Simulation summary

DFT (r2SCAN) predicts that Hf2MnFe3 (space group R-3m) has a magnetic moment on the hafnium atom of -0.64 μB, a magnetic moment on the manganese atom of 2.73 μB and a magnetic moment on the iron atom of 2.37 μB.

DFT (r2SCAN) predicts that Ni15PdZn4 (space group P4/mmm) has a magnetic moment on the palladium atom of 0.23 μB.

DFT (r2SCAN) gives BaCuIrO5 (space group P-1) a magnetic moment on the copper atom of 0.35 μB.

DFT (r2SCAN) predicts that NiIr3 (space group C2/m) has a magnetic moment on the nickel atom of 0.69 μB.

DFT (r2SCAN) gives Y2Co3Al (space group P63/mmc) a magnetic moment on the yttrium atom of -0.21 μB and a magnetic moment on the cobalt atom of 1.73 μB.

DFT (r2SCAN) predicts that WMn2B4 (space group Immm) has a magnetic moment on the tungsten atom of -0.06 μB and a magnetic moment on the manganese atom of 2.16 μB.

r²SCAN+rVV10 gives Ra2Cu2PuS5 (space group C2/m) a magnetic moment on the copper atom of -0.09 μB and a magnetic moment on the plutonium atom of 4.17 μB.

DFT (r2SCAN) gives TaCoAs (space group Pnma) a magnetic moment on the tantalum atom of 0.03 μB and a magnetic moment on the cobalt atom of 0.80 μB.

DFT (r2SCAN) predicts that Fe3Ni2Pd (space group Cmmm) has a magnetic moment on the nickel atom of 0.79 μB and a magnetic moment on the palladium atom of 0.34 μB.

r²SCAN+U predicts that EuCoP2O7 (space group P-1) has a magnetic moment on the europium atom of 6.67 μB and a magnetic moment on the cobalt atom of -2.51 μB.

DFT (r2SCAN) gives Co21B6Sb2 (space group Fm-3m) a magnetic moment on the boron atom of -0.08 μB.

DFT (r2SCAN) gives MnFeRh4Ga2 (space group P4/mmm) a magnetic moment on the manganese atom of 3.86 μB, a magnetic moment on the iron atom of 3.40 μB and a magnetic moment on the rhodium atom of 0.51 μB.